Calculated properties

Q: What does DFT-r2SCAN give for Y2Al (space group I4/mmm)?
A: The conventional cell volume (6 atoms) is 162.4 Å³.